Computed values

| Crystal | Space group | Case | experimental value | Functional | Remark | Result |
|---|---|---|---|---|---|---|
| perovskite BaZrS3 | Pnma | neutral S vacancy, S-rich | - | r2SCAN+rVV10 | - | defect formation energy 3.27 eV |
| Y2AlSi3 | #69 | - | - | r2SCAN | - | states at the Fermi level 0.52 per eV per atom |
| Ca2Cu2Sn | #15 | - | - | r2SCAN | - | energy of formation -0.39 eV/atom |
| Ho4Ir7Ge6 | #229 | - | - | r2SCAN | - | plasma frequency 2.55 eV; rms Fermi velocity 3.78 ×10⁵ m/s; resistivity times mean free path 30.7 ×10⁻¹⁶ Ω m² |
| NbTiSi | #139 | same cell size and shape as HfTiSi | - | LDA | - | density of states within about 0.2 eV of the Fermi level 0.768 states/eV per atom |
| Ti5Mo3 | #166 | - | - | r2SCAN | - | shear modulus 47 GPa; Young's modulus 129 GPa |
| Nb4Co5Bi5 | #82 | - | - | r2SCAN | - | electron density of states mass 3.3 m_e; effective density of conduction states at 300 K 1.5e+20 per cm³; distance to the next conduction band 0.02 eV; hole mass 2.1 m_e; hole density of states mass 6.1 m_e; effective density of valence states at 300 K 3.7e+20 per cm³ |
| alpha-V2O5 | #59 | (100) plane strained biaxially by +3%, remaining dimensions unchanged | - | HSE06+BSE | - | binding energy of the lowest direct exciton 1.392 eV; energy of the lowest bright exciton 2.880 eV |
| YAu2In3 | #26 | - | - | r2SCAN | - | unscreened plasma energy of free electrons 3.59 eV; least unscreened plasma energy over polarisations 2.90 eV; lowest plasmon 11.93 eV; plasmonic quality −ε1/ε2 at 633 nm 0.42; sunlight absorbed by an opaque piece 30 %; daylight through a 10 nm film 16 % |
| palladosilicide (Pd2Si) | - | - | Debye temperature = 337 K (calorimetric, low-temperature specific heat) | PBE | - | longitudinal speed of sound 5.13 km/s; transverse speed of sound 2.31 km/s; Debye temperature 311 K |
| V2CrMn | #123 | - | - | HISS | - | bulk modulus 270 GPa |
| Mg2Si5N8 | #9 | - | - | HSE06 | - | computed least direct gap 4.80 eV |
| Ca5La | P4/mmm | - | - | r2SCAN | - | energy of formation 0.03 eV/atom |
| R-3m RbTmO2(0001) on I41/amd ScVO4(100) | - | - | - | r2SCAN+rVV10 | - | work of separation 0.522 J/m²; shortest distance across 2.98 Å; interface dipole -3.47 eV |
| (310) Mn2CoAl surface | #136 | - | - | r2SCAN | - | surface energy 2.19 J/m2 |
| Ba2AcNpO6 | #14 | - | - | r2SCAN+U | - | volume 18.1 Å³/atom |
| GaAl3N4 | Pm | N on Al's site, site 1b at 1.0 0.5 0.5 | - | r2SCAN with HSE06 band edges | - | transition level above valence band (+2/+1) 1.14 eV; transition level below conduction band (+2/+1) 3.79 eV; transition level above valence band (+1/0) 2.23 eV; transition level below conduction band (+1/0) 2.70 eV; transition level above valence band (0/-1) 2.77 eV; transition level below conduction band (0/-1) 2.16 eV |
| TmAl | #57 | - | - | r2SCAN | - | states at the Fermi level per eV per atom of its element (Tm 5d) 0.89; states at the Fermi level per eV per atom of its element (Al 3p) 0.26 |
| RuBi4Br2 | #12 | - | - | r2SCAN+rVV10 | - | shear modulus 7.1 GPa; Young's modulus 19.1 GPa; Poisson ratio 0.34; density 8.28 g/cm³; hydrostatic bulk modulus 18.2 GPa; universal anisotropy index 19 |
| Rb3La3NpO8 | #166 | - | - | r2SCAN+U | - | net moment 0.20 μB/atom |
| Ra3Nb2O2(PO4)4 | #2 | - | - | r2SCAN | - | field gradient Vzz (Nb) 5.14 ×10²¹ V/m²; field gradient's asymmetry (Nb) 0.91; quadrupole coupling size (Nb) 39.8 MHz; highest NQR line (Nb) 6.17 MHz |
| BiGaCr2S6 | #11 | at a temperature of 600 K | - | r2SCAN | - | frequency below which heat is carried in 100 nm grains (50%) 89 cm-1; frequency below which heat is carried in 100 nm grains (90%) 171 cm-1 |
| KCu2As2 | #139 | - | - | SG4 | without LO-TO splitting | top optical phonon 204 cm-1 |
| P4/mmm TaRu(101) on Pm-3m AuZn(110) | - | - | - | r2SCAN+rVV10 | - | work of separation 3.52 J/m²; shortest distance across 2.76 Å; contact potential -0.36 eV |